DFT results

formula, space group, functional, result
hexagonal Ge8Sb2Te11, -, r2SCAN+rVV10, unit cell volume (Z = 1) 586.1 Å³; volume per atom 27.91 Å³
CdZnO2, R3m, GGA-PBEsol, volume of the conventional unit cell (hexagonal axes) 334.0 Å³; number of formula units Z 6; volume per atom 13.92 Å³
intermetallic Nb6Mo5Co, Immm, GGA-PBEsol, volume of the conventional unit cell 381.0 Å³; number of formula units Z 2; volume per atom 15.87 Å³
perovskite gadolinium orthogallate, -, r²SCAN, volume of the unit cell 224.4 Å³; number of formula units Z 4
Os3PtCu, P-3m1, r²SCAN, unit cell volume 277.6 Å³; number of atoms in the cell 20
In2GaAl2Sb5 (indium gallium aluminum antimonide), Imm2, r²SCAN, conventional cell volume 629.6 Å³; number of formula units Z 2
CoPt3Ti3Al, C222, GGA-PBEsol, unit cell volume (16 atoms) 232.1 Å³
AlB7P8, Pmm2, rev-vdW-DF2, unit cell volume 269.8 Å³; number of atoms in the cell 16; volume per atom 16.86 Å³